Computed values

r2SCAN run on tetragonal CsF₃ (No. 140) finished: unit cell volume (16 atoms) = 332.0 Å³
r²SCAN+rVV10 run on chalcopyrite AlAgSe₂ finished: volume of the unit cell = 388.3 Å³, number of formula units Z = 4
r2SCAN run on orthorhombic GaIn₂Ag (No. 38) finished: unit cell volume = 175.8 Å³, number of formula units Z = 2
r2SCAN run on orthorhombic InS finished: unit cell volume (Z = 4) = 199.0 Å³
PET-OMAD-S (machine-learned potential) run on SrRh2S6 (P-31m) finished: unit-cell volume (9 atoms) = 173.9 Å³, volume per atom = 19.32 Å³
r2SCAN run on hexagonal ScTh₂B₆C₃ (No. 191) finished: conventional cell volume (12 atoms) = 136.3 Å³
MS0 run on orthorhombic FeTi₂Hf (No. 71) finished: unit cell volume = 128.2 Å³, number of atoms in the cell = 8
r2SCAN run on Sn2PbSiO8 (C2/m) finished: volume of the conventional unit cell = 270.4 Å³, number of formula units Z = 2, volume per atom = 11.27 Å³
r2SCAN run on GaN finished: cell volume (4 atoms) = 45.68 Å³
MACE-MPA-0 (machine-learned potential) run on monoclinic Zn₃SO₂ (No. 6) finished: conventional cell volume = 175.6 Å³, number of formula units Z = 2, volume per atom = 14.63 Å³
r2SCAN run on tetragonal Ga₁₆Rh₃Y₄ (No. 123) finished: unit cell volume (Z = 1) = 412.6 Å³, volume per atom = 17.94 Å³
r2SCAN run on SrAs2S6 (P-31m) finished: unit cell volume (Z = 1) = 212.4 Å³, volume per atom = 23.60 Å³